First-principles data

r2SCAN with spin–orbit coupling gives valence-band holes in orthorhombic BaSi2O5 (Pnma, #62) a thermopower at 900 K for a doping level of 1e+18 cm⁻³ of 847 uV/K, a thermopower at 900 K for a doping level of 1e+19 cm⁻³ of 648 uV/K, a thermopower at 900 K for a doping level of 1e+20 cm⁻³ of 450 uV/K and a thermopower at 900 K for a doping level of 1e+21 cm⁻³ of 250 uV/K.